Mg2 Ni1 Si1 (space group No. 194); GGA-PBEsol; cell volume 129.8 Å³; number of formula units Z 2
Ge3 Ni6 Sb1 (space group No. 26); r²SCAN; cell volume 263.2 Å³; number of formula units Z 2; volume per atom 13.16 Å³
Ga1 Hf4 Mo1 (space group No. 124); r²SCAN; cell volume 239.3 Å³; number of formula units Z 2; volume per atom 19.94 Å³
Ga3 Mg3 N5 (space group No. 14); HSE; cell volume 519.6 Å³; number of formula units Z 4